Computed values

r2SCAN predicts that Pb3HfSn2O9 (space group Cmmm) has a unit cell volume (Z = 2) of 411.8 Å³.